HSEsol run on Er2La4O9 [C2/m, No. 12] finished: unit cell volume (Z = 2) = 458.4 Å³
r²SCAN+U run on Cu3VO4 [R3c] finished: unit cell volume (hexagonal axes, 48 atoms) = 600.0 Å³
DFT (PBEsol) run on FeKO6Pb2 [R3, No. 146] (remark: not the ground state) finished: unit cell volume (hexagonal axes, Z = 3) = 427.2 Å³
r2SCAN meta-GGA run on Nb4O5Ti [P4/mmm, No. 123] finished: unit cell volume (Z = 3) = 367.2 Å³
LAK run on diamond (carbon) finished: unit cell volume = 45.81 Å³, number of atoms in the cell = 8
r2SCAN meta-GGA run on BiCuO2 [Immm, No. 71] finished: unit cell volume (16 atoms) = 264.5 Å³, volume per atom = 16.53 Å³
r²SCAN+D4 run on Ru2TiGe [Fm-3m] finished: unit cell volume (16 atoms) = 218.9 Å³
r²SCAN+SOC run on PbRb2S4Th [P2/m, No. 10] finished: unit cell volume = 242.5 Å³, number of formula units Z = 1, volume per atom = 30.31 Å³
PET-OMat-S (machine-learned potential) run on NbP2Ta [Cm, No. 8] finished: unit cell volume = 256.7 Å³, number of atoms in the cell = 16
DFT (PBEsol) run on F6InSb [R-3, No. 148] (remark: doubtful: it relaxed to a cell whose proportions differ from the given one's by over 8%) finished: unit cell volume (hexagonal axes) = 417.3 Å³, number of formula units Z = 3
DFT (PBE) run on TiCo3O6 [R3] finished: unit cell volume (hexagonal axes) = 283.1 Å³, number of atoms in the cell = 30
HISS run on O4Pb3Sr [Cmmm, No. 65] finished: unit cell volume (Z = 2) = 278.2 Å³, volume per atom = 17.39 Å³
r2SCAN meta-GGA run on Ag2Cd8LaSn [I4_1/amd, No. 141] finished: unit cell volume (48 atoms) = 1067 Å³
r2SCAN meta-GGA run on Ir2Mg [P6_3/mmc, No. 194] finished: unit cell volume = 193.9 Å³, number of atoms in the cell = 12
DFT (PBE) run on LaHTe [P-6m2] finished: unit cell volume (Z = 1) = 68.97 Å³
RPBE run on Pd4SiGe [P-6m2] finished: unit cell volume = 91.42 Å³, number of atoms in the cell = 6, volume per atom = 15.24 Å³